DFT results

Within r²SCAN, SnP2O7 (P21/c) is found to have an energy above hull of 0.0 meV/atom, a cohesive energy of 5.23 eV/atom, a density of 3.57 g/cm³ and a formation energy with spin-orbit coupling of -2.231 eV/atom. Within HSE06+D3(BJ), CBr4N2S3 (Pna21) (at 2 GPa) is found to have a computed smallest direct gap of 2.163 eV and a hole mass (harmonic mean over directions) of 2.049 m_e. K2TcBr5Cl (I4mm) was studied in r2SCAN+rVV10, where its field gradient Vzz (K) equals 0.156 ×10²¹ V/m², its field gradient's asymmetry (K) equals 0.19, its quadrupole coupling size (K) equals 0.227 MHz, its highest NQR line (K) equals 0.114 MHz, its field gradient Vzz (Tc) equals -1.94 ×10²¹ V/m² and its field gradient's asymmetry (Tc) equals 0.02. Within r²SCAN, a (100)-oriented surface of Pd3PtS4 (P4_2/m) (terminated by half a layer of Pd over Pd and 2 S) is found to have a surface energy of 1.01 J/m2. Within r²SCAN, Mg4In10Ga (I4/m) is found to have a mean Bader charge (Mg) of 1.41 e, a mean Bader charge (In) of -0.53 e and a mean Bader charge (Ga) of -0.32 e. Within r²SCAN, a (10-11)-oriented surface of NiCuSb2 (P-3m1) (terminated by half a layer of Ni over Sb) is found to have a work function of 4.56 eV. Within LDA, SnSi5 (Cmc2_1) is found to have a shear modulus (Hill average) of 38.06 GPa, a Young's modulus (Hill average) of 97.21 GPa, a Poisson's ratio (Hill average) of 0.277, a Vickers hardness (empirical estimate) of 5.747 GPa and a longitudinal speed of sound in a polycrystal of 6.309 km/s. Within r2SCAN with spin–orbit coupling, Ba7Pd(BO3)6 (R-3) (remark: The holes are so heavy that they may hop rather than move in bands, which the calculation assumes) is found to have a undoped Seebeck coefficient (900 K) of 1043 μV/K. Experimentally, PbWO4 (I41/a) has a band gap of 3.9 eV (scheelite). scheelite-type PbWO4 (I4_1/a) (r²SCAN-relaxed geometry) was studied in DD-RSH-CAM with spin-orbit coupling, where its computed band gap equals 5.06 eV. Within r2SCAN+rVV10 shifted to the HSE06 gap, K4CoP2S8 (P-1) is found to have a refractive index at 589 nm (at 38° from a) of 1.95, a refractive index at 589 nm (at 45° from c) of 1.98 and a refractive index at 589 nm (another way at 45° from c) of 2.14. Within r2SCAN+rVV10 shifted to the HSE06 gap, KOsH2Cl8 (P-1) is found to have a computed onset above band gap of 0.03 eV, an onset of direct absorption at 10 per μm of 2.45 eV, a direct absorption at 589 nm of 0.00 per μm and an efficiency of an ideal solar cell 0.5 μm thick by direct absorption of 14.7 %. YCu2BiO2Se2 (Cm) was studied in HSE, where its computed band gap equals 1.84 eV.